First-principles data

formula; symmetry; functional; remark; θD from the mean sound velocity [K]
Hg2ZnO3; Cc; MACE-MPA-0+D3(BJ) (machine-learned potential); -; 183.6
MnCrW2; Fm-3m; rev-vdW-DF2; doubtful; 401.6